{"formula": "C6H6BBrO2", "sg": "P-1", "xc": "r2SCAN+rVV10", "ΔEf [eV atom⁻¹]": -0.45}